Simulation summary

InBaF₅ [C2/c, #15]
functional: r2SCAN meta-GGA
elastic constant C<sub>11</sub>: 115 GPa
elastic constant C<sub>12</sub>: 22.4 GPa
elastic constant C<sub>13</sub>: 44.9 GPa
elastic constant C<sub>22</sub>: 92.6 GPa
elastic constant C<sub>23</sub>: 45.8 GPa
elastic constant C<sub>33</sub>: 80.4 GPa

LaMnF<sub>5</sub> [No. 15]
functional: r2SCAN+U
elastic constant C<sub>44</sub>: 26.3 GPa
elastic constant C<sub>55</sub>: 49.4 GPa
elastic constant C<sub>66</sub>: 12.5 GPa
elastic constant C<sub>15</sub>: 52.3 GPa
elastic constant C<sub>25</sub>: -17.2 GPa
elastic constant C<sub>35</sub>: -17.0 GPa

La<sub>2</sub>Pt<sub>2</sub>Zn<sub>15</sub> [No. 166]
functional: r2SCAN meta-GGA
elastic constant C<sub>11</sub>: 170 GPa
elastic constant C<sub>12</sub>: 62.3 GPa
elastic constant C<sub>13</sub>: 59.7 GPa
elastic constant C<sub>33</sub>: 151 GPa
elastic constant C<sub>44</sub>: 37.2 GPa
elastic constant C<sub>14</sub>: -1.2 GPa

MoSb<sub>2</sub>O<sub>6</sub> [No. 2]
functional: r2SCAN meta-GGA
elastic constant C<sub>44</sub>: 30.9 GPa
elastic constant C<sub>55</sub>: 31.1 GPa
elastic constant C<sub>66</sub>: 38.6 GPa
elastic constant C<sub>14</sub>: -0.8 GPa
elastic constant C<sub>15</sub>: 5.2 GPa
elastic constant C<sub>16</sub>: 10.7 GPa

SrMg<sub>2</sub>Zn [No. 63]
functional: r2SCAN meta-GGA
elastic constant C<sub>11</sub>: 41.8 GPa
elastic constant C<sub>12</sub>: 29.7 GPa
elastic constant C<sub>13</sub>: 29.7 GPa
elastic constant C<sub>22</sub>: 40.9 GPa
elastic constant C<sub>23</sub>: 12.4 GPa
elastic constant C<sub>33</sub>: 58.9 GPa

Ti3Ta3Si4 [Amm2]
functional: r2SCAN meta-GGA
elastic constant C<sub>11</sub>: 263 GPa
elastic constant C<sub>12</sub>: 116 GPa
elastic constant C<sub>13</sub>: 118 GPa
elastic constant C<sub>22</sub>: 371 GPa
elastic constant C<sub>23</sub>: 123 GPa
elastic constant C<sub>33</sub>: 376 GPa

SrLaVO4 [I4mm]
functional: r2SCAN+U and HSE06
elastic constant C<sub>11</sub>: 296 GPa
elastic constant C<sub>12</sub>: 73.1 GPa
elastic constant C<sub>13</sub>: 89.8 GPa
elastic constant C<sub>33</sub>: 285 GPa
elastic constant C<sub>44</sub>: 70.4 GPa
elastic constant C<sub>66</sub>: 79.4 GPa

MnSc<sub>2</sub>TiO<sub>6</sub> [No. 146]
functional: r2SCAN+U and HSE06
elastic constant C<sub>11</sub>: 313 GPa
elastic constant C<sub>12</sub>: 157 GPa
elastic constant C<sub>13</sub>: 109 GPa
elastic constant C<sub>33</sub>: 252 GPa
elastic constant C<sub>44</sub>: 72.2 GPa
elastic constant C<sub>14</sub>: 14.2 GPa

Sc<sub>3</sub>NiAl<sub>3</sub>Si<sub>2</sub> [No. 189]
functional: r2SCAN meta-GGA
elastic constant C<sub>11</sub>: 208 GPa
elastic constant C<sub>12</sub>: 60.5 GPa
elastic constant C<sub>13</sub>: 69.1 GPa
elastic constant C<sub>33</sub>: 208 GPa
elastic constant C<sub>44</sub>: 111 GPa

RhPd<sub>3</sub>Sn<sub>4</sub> [No. 6]
functional: r2SCAN meta-GGA
elastic constant C<sub>11</sub>: 169 GPa
elastic constant C<sub>12</sub>: 124 GPa
elastic constant C<sub>13</sub>: 94.8 GPa
elastic constant C<sub>22</sub>: 143 GPa
elastic constant C<sub>23</sub>: 99.7 GPa
elastic constant C<sub>33</sub>: 138 GPa

V2Se [P4/nmm]
functional: r2SCAN+rVV10
elastic constant C<sub>11</sub>: 269 GPa
elastic constant C<sub>12</sub>: 65.1 GPa
elastic constant C<sub>13</sub>: 18.8 GPa
elastic constant C<sub>33</sub>: 77.2 GPa
elastic constant C<sub>44</sub>: 17.1 GPa
elastic constant C<sub>66</sub>: 104 GPa

monoclinic Gd<sub>2</sub>MoO<sub>6</sub>
functional: r2SCAN meta-GGA
elastic constant C<sub>11</sub>: 188 GPa
elastic constant C<sub>12</sub>: 68.5 GPa
elastic constant C<sub>13</sub>: 87.2 GPa
elastic constant C<sub>22</sub>: 199 GPa
elastic constant C<sub>23</sub>: 77.5 GPa
elastic constant C<sub>33</sub>: 231 GPa

gamma-triphosphorus pentanitride [No. 44]
functional: r2SCAN meta-GGA
elastic constant C<sub>44</sub>: 74.8 GPa
elastic constant C<sub>55</sub>: 124 GPa
elastic constant C<sub>66</sub>: 107 GPa

barium calcium tungstate (Ba<sub>2</sub>CaWO<sub>6</sub>) [No. 225]
functional: r2SCAN meta-GGA
elastic constant C<sub>11</sub>: 246 GPa
elastic constant C<sub>12</sub>: 64.0 GPa
elastic constant C<sub>44</sub>: 59.8 GPa

MgZn2-type DyMg<sub>2</sub>
functional: r2SCAN meta-GGA
elastic constant C<sub>11</sub>: 81.3 GPa
elastic constant C<sub>12</sub>: 30.8 GPa
elastic constant C<sub>13</sub>: 22.6 GPa
elastic constant C<sub>33</sub>: 90.1 GPa
elastic constant C<sub>44</sub>: 21.4 GPa

Y<sub>5</sub>RhSe<sub>4</sub> [No. 139]
functional: r2SCAN meta-GGA
elastic constant C<sub>11</sub>: 131 GPa
elastic constant C<sub>12</sub>: 78.0 GPa
elastic constant C<sub>13</sub>: 40.2 GPa
elastic constant C<sub>33</sub>: 144 GPa
elastic constant C<sub>44</sub>: 34.4 GPa
elastic constant C<sub>66</sub>: 81.9 GPa

Sr2CuZn2 [C2/m]
functional: r2SCAN meta-GGA
elastic constant C<sub>44</sub>: 16.7 GPa
elastic constant C<sub>55</sub>: 15.8 GPa
elastic constant C<sub>66</sub>: 15.1 GPa
elastic constant C<sub>15</sub>: -4.7 GPa
elastic constant C<sub>25</sub>: -1.4 GPa
elastic constant C<sub>35</sub>: -6.5 GPa

YScAg2 [P4/mmm]
functional: r2SCAN meta-GGA
elastic constant C<sub>11</sub>: 107 GPa
elastic constant C<sub>12</sub>: 61.5 GPa
elastic constant C<sub>13</sub>: 66.1 GPa
elastic constant C<sub>33</sub>: 115 GPa
elastic constant C<sub>44</sub>: 35.6 GPa
elastic constant C<sub>66</sub>: 39.3 GPa

KSnF3 [P-1]
functional: r2SCAN meta-GGA
elastic constant C<sub>44</sub>: 10.1 GPa
elastic constant C<sub>55</sub>: 8.5 GPa
elastic constant C<sub>66</sub>: 7.9 GPa
elastic constant C<sub>14</sub>: -0.8 GPa
elastic constant C<sub>15</sub>: 0.7 GPa
elastic constant C<sub>16</sub>: -1.4 GPa

Fe<sub>4</sub>P<sub>3</sub> [No. 12]
functional: r2SCAN meta-GGA
elastic constant C<sub>11</sub>: 362 GPa
elastic constant C<sub>12</sub>: 113 GPa
elastic constant C<sub>13</sub>: 102 GPa
elastic constant C<sub>22</sub>: 222 GPa
elastic constant C<sub>23</sub>: 107 GPa
elastic constant C<sub>33</sub>: 331 GPa

Y<sub>2</sub>Ni<sub>2</sub>Sb [No. 127]
functional: r2SCAN meta-GGA
elastic constant C<sub>11</sub>: 153 GPa
elastic constant C<sub>12</sub>: 58.0 GPa
elastic constant C<sub>13</sub>: 64.7 GPa
elastic constant C<sub>33</sub>: 146 GPa
elastic constant C<sub>44</sub>: 34.4 GPa
elastic constant C<sub>66</sub>: 30.1 GPa

Na2ZrGe2O7 [P-1]
functional: r2SCAN meta-GGA
elastic constant C<sub>44</sub>: 35.1 GPa
elastic constant C<sub>55</sub>: 35.9 GPa
elastic constant C<sub>66</sub>: 47.5 GPa
elastic constant C<sub>14</sub>: -11.0 GPa
elastic constant C<sub>15</sub>: -1.5 GPa
elastic constant C<sub>16</sub>: -5.9 GPa

TiSnBi [Fddd]
functional: r2SCAN meta-GGA
elastic constant C<sub>44</sub>: 34.5 GPa
elastic constant C<sub>55</sub>: 52.3 GPa
elastic constant C<sub>66</sub>: 44.8 GPa

chalcopyrite CuBSe<sub>2</sub>
functional: r2SCAN meta-GGA
elastic constant C<sub>11</sub>: 151 GPa
elastic constant C<sub>12</sub>: 69.9 GPa
elastic constant C<sub>13</sub>: 75.1 GPa
elastic constant C<sub>33</sub>: 139 GPa
elastic constant C<sub>44</sub>: 69.1 GPa
elastic constant C<sub>66</sub>: 73.9 GPa